First-principles data

## rutile stannic oxide [P4_2/mnm], -2.4% biaxial strain in the (100) plane
HSE06 results
lowest zone-center optical phonon frequency (negative if imaginary): 127.1 cm^-1

## Mo5RuCuAl [Pmm2]
PBEsol results
lowest zone-center optical phonon frequency (negative if imaginary): 137.0 cm^-1
total EPC strength λ: 0.515
electron MFP at 300 K: 4.065 nm

## cubic Sr2CdH6 [Fm-3m]
PET-OMAD-S (machine-learned potential) results
lowest zone-center optical phonon frequency (negative if imaginary): -129.1 cm^-1

## Lu2ScInN4 [P4/mmm]
PBEsol results
lowest zone-center optical phonon frequency (negative if imaginary): 109.1 cm^-1

## rhombohedral CdHg3S2Te2 [R3m]
PET-MAD-S 1.6 (machine-learned potential) results
lowest zone-center optical phonon frequency (negative if imaginary): 11.86 cm^-1

## rhombohedral CsInC2S6 [R-3]
PBEsol results
lowest zone-center optical phonon frequency (negative if imaginary): 26.46 cm^-1

## cubic TaMnIrAl [F-43m], +1.5% uniaxial strain along [111]
HSE06 results
lowest zone-center optical phonon frequency (negative if imaginary): 170.4 cm^-1

## NiF3 [R-3c], on the lattice of PdF3
BLYP results
lowest zone-center optical phonon frequency (negative if imaginary): -1083 cm^-1